Computed values

Q: What does DFT-PBEsol give for Cd4S2SeTe (R3m) (+0.75% uniaxial strain along [1-100])?
A: The energy relative to the unstrained cell is 0.198 meV/atom and the uniaxial stress, positive in tension is 0.321 GPa.

Task: estimate the SevenNet-0 (machine-learned potential) result for Y5AgSe8 (I-4) (+2.25% shear strain between [001] and [100]).
Answer: energy relative to the unstrained cell 0.587 meV/atom and shear stress 0.345 GPa

Task: estimate the EAM (force field) result for purple plague (AuAl2) (Fm-3m) (+2.4% biaxial strain in the (001) plane).
Answer: energy relative to the unstrained cell -4.381 meV/atom and mean in-plane stress, positive in tension -1.022 GPa

Task: estimate the PET-OMat-S (machine-learned potential) result for orthorhombic GaAlB<sub>2</sub>N<sub>4</sub> (Amm2) (biaxially strained by -1.5% in the (001) plane).
Answer: energy relative to the unstrained cell 5.526 meV/atom and mean in-plane stress, positive in tension -7.182 GPa

Task: estimate the SevenNet-0 (machine-learned potential) result for LiLa2CuO2S2 (P-4m2) (+1.6% biaxial strain in the (100) plane, other dimensions held).
Answer: energy relative to the unstrained cell 4.564 meV/atom and mean in-plane stress, positive in tension 2.541 GPa

Task: estimate the DFT-PBEsol result for tetragonal Ge<sub>7</sub>Si (P-4m2) (uniaxial strain ε = -1% along [100]).
Answer: energy relative to the unstrained cell 0.949 meV/atom and uniaxial stress, positive in tension -1.325 GPa

Q: What does r²SCAN+D3(BJ) give for trigonal MgZn<sub>2</sub>O<sub>3</sub> (P3m1) (uniaxial strain ε = -1.2% along [11-20])?
A: The energy relative to the unstrained cell is 0.648 meV/atom and the uniaxial stress, positive in tension is -1.498 GPa.

Task: estimate the rev-vdW-DF2 result for 3R graphite (C) (ε = +2% along [0001], all other strain components zero).
Answer: energy relative to the unstrained cell 0.320 meV/atom and uniaxial stress, positive in tension 0.711 GPa